First-principles data

At the r²SCAN+rVV10 level, AgLiTe [F$\bar{4}$3m, no. 216] shows a unit-cell volume (12 atoms) of 284.0 Å³.
At the MACE-MPA-0 (machine-learned potential) level, InCuPd [P3m1, no. 156] shows a cell volume V of 48.69 Å³, a number of atoms in the cell of 3 and a volume per atom of 16.23 Å³.
At the DFT-r2SCAN level, AlMg$_2$AsN$_4$ [Pmn2$_1$, no. 31] shows a volume of the conventional unit cell (Z = 2) of 184.2 Å³ and a volume per atom of 11.51 Å³.
According to PET-OMAD-S (machine-learned potential), tetragonal tungstia [P4/ncc, no. 130] has a unit cell volume of 218.6 Å³, a number of formula units Z of 4 and a volume per atom of 13.66 Å³.
According to DFT (LDA), Th3Fe [Cmcm] has a unit cell volume (Z = 4) of 389.0 Å³.
According to PBE+D3(BJ), TiWO$_4$ [P$\bar{6}$m2, no. 187] has a cell volume of 68.43 Å³ and a number of formula units Z of 1.
At the PBE+D3 level, erbium vanadate (ErVO$_4$) [I4$_1$/amd, no. 141] shows a conventional cell volume of 313.4 Å³ and a number of atoms in the cell of 24.
According to SevenNet-0 (machine-learned potential), B20 manganese silicide has a unit cell volume of 92.69 Å³ and a number of formula units Z of 4.